First-principles data

SevenNet-0 (machine-learned potential) gives GaAlNiIr2Zr3Mg in Pm, No. 6 a volume of 17.5 Å³/atom.

rMS-RPBEl predicts that PtCu3 in Pm-3m, No. 221 has a volume of 12.5 Å³/atom.

DFT (r2SCAN) gives Ti2HfC in Cmmm, No. 65 a volume of 15.6 Å³/atom.

DFT (r2SCAN) gives FeNi12Si3 in P4/mmm a volume of 10.5 Å³/atom.

DFT (PBEsol) gives NiRuMo2 in I4/mmm, No. 139 a volume of 13.5 Å³/atom.

rigid-ion Morse (force field) predicts that ZnMg2O3 in Cc, No. 9 (-1.2% equibiaxial strain in (001)) has a volume of 11.8 Å³/atom.

r2SCAN+rVV10 gives C13H21BrMgO in P-1, No. 2 a volume of 9.3 Å³/atom.

DFT (r2SCAN) gives RuTh2B10 in Pbam, No. 55 a volume of 10.6 Å³/atom.